## Ge5Si (space group P-62m)
SevenNet-l3i5 (machine-learned potential) results
volume of the unit cell: 279.1 Å³
number of formula units Z: 2

## Ca2V2O7 (space group C2/m, monoclinic)
DFT (r2SCAN) results
volume of the unit cell (22 atoms): 323.4 Å³

## V4Cr (space group R-3m)
MACE-MPA-0 (machine-learned potential) results
volume of the unit cell (hexagonal axes): 193.3 Å³
number of atoms in the cell: 15

## SnWS2Se2 (space group P3m1, trigonal)
rev-vdW-DF2 results
volume of the unit cell: 132.7 Å³
number of atoms in the cell: 6

## In2TiSe3 (space group P21/m, monoclinic)
r2SCAN+rVV10 results
volume of the unit cell (Z = 2): 296.0 Å³

## LiBaScF6 (space group P-31c, trigonal)
DFT (r2SCAN) results
volume of the unit cell: 277.0 Å³
number of atoms in the cell: 18
volume per atom: 15.39 Å³

## Ga4TeSeS2 (space group P3m1, trigonal)
PBE+D3(BJ) results
volume of the unit cell: 389.0 Å³
number of formula units Z: 2

## LiVO2 (space group Cm, monoclinic)
DFT (r2SCAN) results
volume of the unit cell: 213.8 Å³
number of formula units Z: 6
volume per atom: 8.910 Å³